Simulation summary

crystal, symmetry, method, result
IrCu₄Zn, "Cmmm, No. 65", GGA-PBE, cell volume 152.8 Å³; number of atoms in the cell 12; volume per atom 12.73 Å³
Bi2In2STe5, R3m, rVV10, cell volume V (hexagonal axes) 983.3 Å³; number of atoms in the cell 30
Fe₂SBr₂, "Cmc2₁, No. 36", r2SCAN+rVV10, conventional cell volume (Z = 4) 417.4 Å³
Pb₄SSe₂Te, "P4/mmm, No. 123", GGA-PBEsol, unit cell volume 232.9 Å³; number of formula units Z 1